Calculated properties

| Formula | Symmetry | Theory | Result |
|---|---|---|---|
| Al1 Re3 Sc2 | P6$_3$/mmc | DFT (r2SCAN) | unit cell volume (Z = 2) 204.5 Å³ |
| Br1 Cl3 Cs1 O1 V1 | P1 | DFT (r2SCAN) | unit cell volume 203.7 Å³; number of formula units Z 1; volume per atom 29.10 Å³ |
| Ge2 Pb2 Se3 Te3 | Cm | DFT (LDA) | unit cell volume 526.2 Å³; number of formula units Z 2 |
| Br2 I2 Li2 Zn1 | P1 | MACE-MPA-0 (machine-learned potential) | unit cell volume (7 atoms) 230.3 Å³ |
| Ga2 S5 | I4/m | DFT (r2SCAN) | unit cell volume (14 atoms) 297.4 Å³; volume per atom 21.25 Å³ |
| WC-type ZrSe | - | DFT (LDA) | unit-cell volume (2 atoms) 38.06 Å³ |
| Cu3 Rb1 Se1 Te1 | P3m1 | MACE-MPA-0 (machine-learned potential) | unit cell volume (Z = 1) 180.5 Å³ |
| Ti5MnRh4 | P4/mmm | PET-OMat-S (machine-learned potential) | unit-cell volume (Z = 1) 145.9 Å³; volume per atom 14.59 Å³ |
| half-Heusler HfPdSn | - | MACE-MPA-0+D3(BJ) (machine-learned potential) | cell volume V (Z = 4) 251.0 Å³ |
| B1 Br4 K1 | I4$_1$/a | r2SCAN+rVV10 | volume of the conventional unit cell 709.9 Å³; number of formula units Z 4; volume per atom 29.58 Å³ |
| Cu4 Hf1 Te4 | I-42m | r2SCAN+rVV10 | cell volume (Z = 2) 435.8 Å³ |
| Cu2AgTaS2Te2 | P2 | PET-OMat-S (machine-learned potential) | cell volume 207.7 Å³; number of atoms in the cell 8; volume per atom 25.96 Å³ |
| Tl2GeS3 | P-1 | r2SCAN+rVV10 | conventional cell volume (Z = 2) 316.7 Å³; volume per atom 26.39 Å³ |
| wurtzite zinc telluride | - | DFT (LDA) | conventional cell volume 109.4 Å³; number of atoms in the cell 4 |
| In3AlAs2P2 | Cmm2 | hybrid DFT (HSE06) | unit cell volume (16 atoms) 408.9 Å³ |
| Si3Ge7 | R3m | GFN1-xTB (tight binding) | unit cell volume (hexagonal axes) 706.7 Å³; number of atoms in the cell 30 |